Calculated properties

[DFT (r2SCAN)] tetragonal Ti2Pt2Zn in P4/mbm: absorption cross section per unit volume of a small sphere in water from 400 to 700 nm = 15 μm²/μm³, absorption cross section per unit volume of a small sphere in water from 700 to 1350 nm = 4.1 μm²/μm³